Simulation summary

PtSbTe (P213), compare: mixture
functional: PBEsol against the same mixture relaxed again
PBEsol decomposition energy ΔE_decomp (compound minus competing-phase mixture): 37 meV atom⁻¹